{"formula": "Mg2RhCu2", "sg": "R-3m", "xc": "r2SCAN", "real part of the relative permittivity at 633 nm": -12, "Im(ε) at 633 nm": 15}
{"formula": "PdCu5", "sg": "C2/m", "xc": "r2SCAN", "real part of the relative permittivity at 633 nm": -11, "Im(ε) at 633 nm": 14}
{"formula": "Sc6MgNi5", "sg": "Cmmm", "xc": "r2SCAN", "real part of the relative permittivity at 633 nm": 0.86, "Im(ε) at 633 nm": 8.0}
{"formula": "SrCu2Zn2", "sg": "C2/c", "xc": "r2SCAN", "real part of the relative permittivity at 633 nm": -14, "Im(ε) at 633 nm": 12}
{"formula": "Sr2Cu4Ga3Ge", "sg": "P-4m2", "xc": "r2SCAN", "real part of the relative permittivity at 633 nm": -15, "Im(ε) at 633 nm": 14}
{"formula": "BaZnSi", "sg": "P63/mmc", "xc": "r2SCAN", "real part of the relative permittivity at 633 nm": 1.6, "Im(ε) at 633 nm": 12}
{"formula": "Hf3Au2Al4", "sg": "C2/m", "xc": "r2SCAN", "real part of the relative permittivity at 633 nm": 2.8, "Im(ε) at 633 nm": 20}
{"formula": "ZnSn2Bi", "sg": "R3m", "xc": "r²SCAN+rVV10", "real part of the relative permittivity at 633 nm": -23, "Im(ε) at 633 nm": 19}
{"formula": "Sr2PtGa3", "sg": "P-6m2", "xc": "r2SCAN", "real part of the relative permittivity at 633 nm": 3.1, "Im(ε) at 633 nm": 16}
{"formula": "ordered Ta2.5Nb0.5C2", "sg": "C2/m", "xc": "r2SCAN", "real part of the relative permittivity at 633 nm": 3.8, "Im(ε) at 633 nm": 23}
{"formula": "CaNi2Zn2", "sg": "I4/mmm", "xc": "r2SCAN", "real part of the relative permittivity at 633 nm": -9.4, "Im(ε) at 633 nm": 14}
{"formula": "LiRh", "sg": "P-6m2", "xc": "r2SCAN", "real part of the relative permittivity at 633 nm": -7.1, "Im(ε) at 633 nm": 12}
{"formula": "Pt2ZnAl2", "sg": "P4/mbm", "xc": "r2SCAN", "real part of the relative permittivity at 633 nm": -6.3, "Im(ε) at 633 nm": 21}
{"formula": "HfZrCSe", "sg": "P-3m1", "xc": "r2SCAN", "real part of the relative permittivity at 633 nm": -1.8, "Im(ε) at 633 nm": 12}
{"formula": "AlTeS2", "sg": "R-3m", "xc": "r2SCAN", "real part of the relative permittivity at 633 nm": 3.9, "Im(ε) at 633 nm": 5.4}
{"formula": "Cu3WTe4", "sg": "P-43m", "xc": "r²SCAN+rVV10", "real part of the relative permittivity at 633 nm": 17, "Im(ε) at 633 nm": 14}
{"formula": "ScNiRhZn", "sg": "F-43m", "xc": "r2SCAN", "real part of the relative permittivity at 633 nm": -2.9, "Im(ε) at 633 nm": 15}
{"formula": "Co2Ga", "sg": "I4/mmm", "xc": "r2SCAN", "real part of the relative permittivity at 633 nm": -6.3, "Im(ε) at 633 nm": 15}
{"formula": "LaIrPd", "sg": "Imma", "xc": "r2SCAN", "real part of the relative permittivity at 633 nm": -3.8, "Im(ε) at 633 nm": 24}
{"formula": "Yb2ScSbO6", "sg": "P21/c", "xc": "r2SCAN", "real part of the relative permittivity at 633 nm": 0.93, "Im(ε) at 633 nm": 3.5}
{"formula": "SrPdAs2", "sg": "Cmcm", "xc": "r2SCAN", "real part of the relative permittivity at 633 nm": -4.0, "Im(ε) at 633 nm": 9.3}
{"formula": "HfCr2Al5", "sg": "I4/mmm", "xc": "r2SCAN", "real part of the relative permittivity at 633 nm": 4.3, "Im(ε) at 633 nm": 25}
{"formula": "La3Cu2Ga4", "sg": "C2/m", "xc": "r2SCAN", "real part of the relative permittivity at 633 nm": 0.61, "Im(ε) at 633 nm": 16}
{"formula": "TiPdGe", "sg": "Pnma", "xc": "r2SCAN", "real part of the relative permittivity at 633 nm": 0.56, "Im(ε) at 633 nm": 25}
{"formula": "Sc2Pd5Au5", "sg": "C2/m", "xc": "r2SCAN", "real part of the relative permittivity at 633 nm": 2.1, "Im(ε) at 633 nm": 23}
{"formula": "La2CoPtN", "sg": "P4/mmm", "xc": "r2SCAN", "real part of the relative permittivity at 633 nm": 0.12, "Im(ε) at 633 nm": 17}
{"formula": "YPtGa", "sg": "Pnma", "xc": "r2SCAN", "real part of the relative permittivity at 633 nm": -2.2, "Im(ε) at 633 nm": 13}
{"formula": "Mg3Ni4As4", "sg": "Immm", "xc": "r2SCAN", "real part of the relative permittivity at 633 nm": 3.5, "Im(ε) at 633 nm": 15}
{"formula": "BiPd6O8", "sg": "Fm-3m", "xc": "r2SCAN", "real part of the relative permittivity at 633 nm": 9.1, "Im(ε) at 633 nm": 6.9}
{"formula": "Y2RhIr", "sg": "P4/mmm", "xc": "r2SCAN", "real part of the relative permittivity at 633 nm": -7.7, "Im(ε) at 633 nm": 9.9}
{"formula": "Ag2BiSnSe4", "sg": "R3m", "xc": "r2SCAN", "real part of the relative permittivity at 633 nm": 19, "Im(ε) at 633 nm": 25}
{"formula": "Sr2PdCu3Ge4", "sg": "P-4m2", "xc": "r2SCAN", "real part of the relative permittivity at 633 nm": -11, "Im(ε) at 633 nm": 9.7}